Calculated properties

glassy Ge49Te28Se23 (at.%)
functional: r2SCAN+rVV10
remark: a learned potential made the glass; this method failed its lab check; its conductivities tend to be low
100 K thermal conductivity by the Allen-Feldman (AF) method: 0.166 W/m·K
150 K thermal conductivity by the Allen-Feldman (AF) method: 0.176 W/m·K
200 K thermal conductivity by the Allen-Feldman (AF) method: 0.180 W/m·K
250 K thermal conductivity by the Allen-Feldman (AF) method: 0.182 W/m·K
400 K thermal conductivity by the Allen-Feldman (AF) method: 0.184 W/m·K
500 K thermal conductivity by the Allen-Feldman (AF) method: 0.184 W/m·K

glassy ZnO–SiO2 (80 mol% ZnO, 20 mol% SiO2)
functional: r2SCAN+rVV10
remark: a learned potential made the glass; this method failed its lab check; its conductivities tend to be low
100 K thermal conductivity by the Allen-Feldman (AF) method: 0.434 W/m·K
150 K thermal conductivity by the Allen-Feldman (AF) method: 0.545 W/m·K
200 K thermal conductivity by the Allen-Feldman (AF) method: 0.615 W/m·K
250 K thermal conductivity by the Allen-Feldman (AF) method: 0.662 W/m·K
400 K thermal conductivity by the Allen-Feldman (AF) method: 0.738 W/m·K
500 K thermal conductivity by the Allen-Feldman (AF) method: 0.762 W/m·K

glassy H40Si37B18C5 (1.777 g/cc)
functional: r2SCAN+rVV10
remark: a learned potential made the glass; the alloy has partly unmixed; this method failed its lab check; its conductivities tend to be low
100 K thermal conductivity by the Allen-Feldman (AF) method: 0.285 W/m·K
150 K thermal conductivity by the Allen-Feldman (AF) method: 0.358 W/m·K
200 K thermal conductivity by the Allen-Feldman (AF) method: 0.399 W/m·K
250 K thermal conductivity by the Allen-Feldman (AF) method: 0.425 W/m·K
400 K thermal conductivity by the Allen-Feldman (AF) method: 0.460 W/m·K
500 K thermal conductivity by the Allen-Feldman (AF) method: 0.470 W/m·K

glassy ZnO–SnO2 (67 mol% ZnO, 33 mol% SnO2)
functional: r2SCAN+rVV10
remark: a learned potential made the glass; this method failed its lab check; its conductivities tend to be low
100 K thermal conductivity by the Allen-Feldman (AF) method: 0.466 W/m·K
150 K thermal conductivity by the Allen-Feldman (AF) method: 0.609 W/m·K
200 K thermal conductivity by the Allen-Feldman (AF) method: 0.705 W/m·K
250 K thermal conductivity by the Allen-Feldman (AF) method: 0.770 W/m·K
400 K thermal conductivity by the Allen-Feldman (AF) method: 0.869 W/m·K
500 K thermal conductivity by the Allen-Feldman (AF) method: 0.898 W/m·K

glassy Si83H10N7 (2.344 g/cc)
functional: r2SCAN+rVV10
remark: a learned potential made the glass; this method failed its lab check; its conductivities tend to be low
100 K thermal conductivity by the Allen-Feldman (AF) method: 0.413 W/m·K
150 K thermal conductivity by the Allen-Feldman (AF) method: 0.544 W/m·K
200 K thermal conductivity by the Allen-Feldman (AF) method: 0.620 W/m·K
250 K thermal conductivity by the Allen-Feldman (AF) method: 0.665 W/m·K
400 K thermal conductivity by the Allen-Feldman (AF) method: 0.725 W/m·K
500 K thermal conductivity by the Allen-Feldman (AF) method: 0.742 W/m·K

glassy Ge41As28Te31 (at.%)
functional: r2SCAN+rVV10
remark: a learned potential made the glass; this method failed its lab check; its conductivities tend to be low
600 K thermal conductivity by the Allen-Feldman (AF) method: 0.182 W/m·K

glassy As20Sb34Se46 (at.%)
functional: r2SCAN+rVV10
remark: a learned potential made the glass; this method failed its lab check; its conductivities tend to be low
100 K thermal conductivity by the Allen-Feldman (AF) method: 0.144 W/m·K
150 K thermal conductivity by the Allen-Feldman (AF) method: 0.152 W/m·K
200 K thermal conductivity by the Allen-Feldman (AF) method: 0.156 W/m·K
250 K thermal conductivity by the Allen-Feldman (AF) method: 0.158 W/m·K
400 K thermal conductivity by the Allen-Feldman (AF) method: 0.160 W/m·K
500 K thermal conductivity by the Allen-Feldman (AF) method: 0.160 W/m·K

glassy N43.4Si30.8H25.8 (2.3 g/cc)
functional: r2SCAN+rVV10
remark: a learned potential made the glass; this method failed its lab check; its conductivities tend to be low
600 K thermal conductivity by the Allen-Feldman (AF) method: 1.19 W/m·K

glassy Si0.65Al0.3Y0.05O0.64N0.79
functional: r2SCAN+rVV10
remark: a learned potential made the glass; this method failed its lab check; its conductivities tend to be low
100 K thermal conductivity by the Allen-Feldman (AF) method: 0.459 W/m·K
150 K thermal conductivity by the Allen-Feldman (AF) method: 0.717 W/m·K
200 K thermal conductivity by the Allen-Feldman (AF) method: 0.913 W/m·K
250 K thermal conductivity by the Allen-Feldman (AF) method: 1.06 W/m·K
400 K thermal conductivity by the Allen-Feldman (AF) method: 1.32 W/m·K
500 K thermal conductivity by the Allen-Feldman (AF) method: 1.41 W/m·K

amorphous As29Ge15S46Te10
functional: r2SCAN+rVV10
remark: a learned potential made the glass; this method failed its lab check; its conductivities tend to be low
600 K thermal conductivity by the Allen-Feldman (AF) method: 0.170 W/m·K

glassy GeO2–TeO2 (46 mol% GeO2, 54 mol% TeO2)
functional: r2SCAN+rVV10
remark: a learned potential made the glass; this method failed its lab check; its conductivities tend to be low
100 K thermal conductivity by the Allen-Feldman (AF) method: 0.301 W/m·K
150 K thermal conductivity by the Allen-Feldman (AF) method: 0.383 W/m·K
200 K thermal conductivity by the Allen-Feldman (AF) method: 0.438 W/m·K
250 K thermal conductivity by the Allen-Feldman (AF) method: 0.478 W/m·K
400 K thermal conductivity by the Allen-Feldman (AF) method: 0.546 W/m·K
500 K thermal conductivity by the Allen-Feldman (AF) method: 0.569 W/m·K

amorphous Ge29As22Sb19Te30
functional: r2SCAN+rVV10
remark: a learned potential made the glass; this method failed its lab check; its conductivities tend to be low
600 K thermal conductivity by the Allen-Feldman (AF) method: 0.163 W/m·K

glassy (Bi2O3)0.333(ZrO2)0.667
functional: r2SCAN+rVV10
remark: a learned potential made the glass; the cells have voids; this method failed its lab check; its conductivities tend to be low
100 K thermal conductivity by the Allen-Feldman (AF) method: 0.328 W/m·K
150 K thermal conductivity by the Allen-Feldman (AF) method: 0.457 W/m·K
200 K thermal conductivity by the Allen-Feldman (AF) method: 0.552 W/m·K
250 K thermal conductivity by the Allen-Feldman (AF) method: 0.617 W/m·K
400 K thermal conductivity by the Allen-Feldman (AF) method: 0.716 W/m·K
500 K thermal conductivity by the Allen-Feldman (AF) method: 0.745 W/m·K

amorphous Si75Ca25 oxynitride with 18% N
functional: r2SCAN+rVV10
remark: a learned potential made the glass; this method failed its lab check; its conductivities tend to be low
100 K thermal conductivity by the Allen-Feldman (AF) method: 0.436 W/m·K
150 K thermal conductivity by the Allen-Feldman (AF) method: 0.609 W/m·K
200 K thermal conductivity by the Allen-Feldman (AF) method: 0.729 W/m·K
250 K thermal conductivity by the Allen-Feldman (AF) method: 0.815 W/m·K
400 K thermal conductivity by the Allen-Feldman (AF) method: 0.967 W/m·K
500 K thermal conductivity by the Allen-Feldman (AF) method: 1.02 W/m·K

glassy (Al2O3)0.336(B2O3)0.303(MgO)0.361
functional: r2SCAN+rVV10
remark: a learned potential made the glass; this method failed its lab check; its conductivities tend to be low
600 K thermal conductivity by the Allen-Feldman (AF) method: 1.26 W/m·K

glassy (HfO2)0.71(Nb2O5)0.29
functional: r2SCAN+rVV10
remark: a learned potential made the glass; this method failed its lab check; its conductivities tend to be low
100 K thermal conductivity by the Allen-Feldman (AF) method: 0.389 W/m·K
150 K thermal conductivity by the Allen-Feldman (AF) method: 0.540 W/m·K
200 K thermal conductivity by the Allen-Feldman (AF) method: 0.654 W/m·K
250 K thermal conductivity by the Allen-Feldman (AF) method: 0.738 W/m·K
400 K thermal conductivity by the Allen-Feldman (AF) method: 0.879 W/m·K
500 K thermal conductivity by the Allen-Feldman (AF) method: 0.925 W/m·K

glassy B61H23N16 (2.078 g/cc)
functional: r2SCAN+rVV10
remark: a learned potential made the glass; this method failed its lab check; its conductivities tend to be low
600 K thermal conductivity by the Allen-Feldman (AF) method: 1.65 W/m·K

glassy Si0.66La0.34O1.45N0.26
functional: r2SCAN+rVV10
remark: a learned potential made the glass; this method failed its lab check; its conductivities tend to be low
600 K thermal conductivity by the Allen-Feldman (AF) method: 0.822 W/m·K

amorphous In57Hf24Zn12Ga7 oxide
functional: r2SCAN+rVV10
remark: a learned potential made the glass; this method failed its lab check; its conductivities tend to be low
100 K thermal conductivity by the Allen-Feldman (AF) method: 0.440 W/m·K
150 K thermal conductivity by the Allen-Feldman (AF) method: 0.587 W/m·K
200 K thermal conductivity by the Allen-Feldman (AF) method: 0.691 W/m·K
250 K thermal conductivity by the Allen-Feldman (AF) method: 0.763 W/m·K
400 K thermal conductivity by the Allen-Feldman (AF) method: 0.874 W/m·K
500 K thermal conductivity by the Allen-Feldman (AF) method: 0.906 W/m·K

amorphous Al61La25Ti14 oxide
functional: r2SCAN+rVV10
remark: a learned potential made the glass; this method failed its lab check; its conductivities tend to be low
100 K thermal conductivity by the Allen-Feldman (AF) method: 0.443 W/m·K
150 K thermal conductivity by the Allen-Feldman (AF) method: 0.650 W/m·K
200 K thermal conductivity by the Allen-Feldman (AF) method: 0.803 W/m·K
250 K thermal conductivity by the Allen-Feldman (AF) method: 0.915 W/m·K
400 K thermal conductivity by the Allen-Feldman (AF) method: 1.10 W/m·K
500 K thermal conductivity by the Allen-Feldman (AF) method: 1.16 W/m·K

glassy (HfO2)0.54(SiO2)0.402(Al2O3)0.058
functional: r2SCAN+rVV10
remark: a learned potential made the glass; this method failed its lab check; its conductivities tend to be low
100 K thermal conductivity by the Allen-Feldman (AF) method: 0.341 W/m·K
150 K thermal conductivity by the Allen-Feldman (AF) method: 0.466 W/m·K
200 K thermal conductivity by the Allen-Feldman (AF) method: 0.558 W/m·K
250 K thermal conductivity by the Allen-Feldman (AF) method: 0.627 W/m·K
400 K thermal conductivity by the Allen-Feldman (AF) method: 0.748 W/m·K
500 K thermal conductivity by the Allen-Feldman (AF) method: 0.789 W/m·K

glassy Zr0.64Al0.17Sr0.14La0.05O0.91N0.56
functional: r2SCAN+rVV10
remark: a learned potential made the glass; this method failed its lab check; its conductivities tend to be low
600 K thermal conductivity by the Allen-Feldman (AF) method: 0.978 W/m·K

amorphous In-Sn-Ge-O (cation ratio In:Sn:Ge = 52:36:12)
functional: r2SCAN+rVV10
remark: a learned potential made the glass; this method failed its lab check; its conductivities tend to be low
100 K thermal conductivity by the Allen-Feldman (AF) method: 0.424 W/m·K
150 K thermal conductivity by the Allen-Feldman (AF) method: 0.558 W/m·K
200 K thermal conductivity by the Allen-Feldman (AF) method: 0.652 W/m·K
250 K thermal conductivity by the Allen-Feldman (AF) method: 0.718 W/m·K
400 K thermal conductivity by the Allen-Feldman (AF) method: 0.820 W/m·K
500 K thermal conductivity by the Allen-Feldman (AF) method: 0.851 W/m·K

glassy ZrO2–Ta2O5 (94.7 mol% ZrO2, 5.3 mol% Ta2O5)
functional: r2SCAN+rVV10
remark: a learned potential made the glass; this method failed its lab check; its conductivities tend to be low
600 K thermal conductivity by the Allen-Feldman (AF) method: 1.17 W/m·K

glassy (HfO2)0.72(SrO)0.28
functional: r2SCAN+rVV10
remark: a learned potential made the glass; this method failed its lab check; its conductivities tend to be low
600 K thermal conductivity by the Allen-Feldman (AF) method: 0.830 W/m·K

glassy (ZnO)0.58(SiO2)0.3(WO3)0.12
functional: r2SCAN+rVV10
remark: a learned potential made the glass; this method failed its lab check; its conductivities tend to be low
100 K thermal conductivity by the Allen-Feldman (AF) method: 0.361 W/m·K
150 K thermal conductivity by the Allen-Feldman (AF) method: 0.459 W/m·K
200 K thermal conductivity by the Allen-Feldman (AF) method: 0.521 W/m·K
250 K thermal conductivity by the Allen-Feldman (AF) method: 0.563 W/m·K
400 K thermal conductivity by the Allen-Feldman (AF) method: 0.636 W/m·K
500 K thermal conductivity by the Allen-Feldman (AF) method: 0.662 W/m·K

glassy (HfO2)0.75(Y2O3)0.212(Nb2O5)0.037
functional: r2SCAN+rVV10
remark: a learned potential made the glass; this method failed its lab check; its conductivities tend to be low
600 K thermal conductivity by the Allen-Feldman (AF) method: 0.989 W/m·K

glassy SiO2–P2O5 (95.8 mol% SiO2, 4.2 mol% P2O5)
functional: r2SCAN+rVV10
remark: a learned potential made the glass; this method failed its lab check; its conductivities tend to be low
100 K thermal conductivity by the Allen-Feldman (AF) method: 0.434 W/m·K
150 K thermal conductivity by the Allen-Feldman (AF) method: 0.602 W/m·K
200 K thermal conductivity by the Allen-Feldman (AF) method: 0.719 W/m·K
250 K thermal conductivity by the Allen-Feldman (AF) method: 0.804 W/m·K
400 K thermal conductivity by the Allen-Feldman (AF) method: 0.959 W/m·K
500 K thermal conductivity by the Allen-Feldman (AF) method: 1.02 W/m·K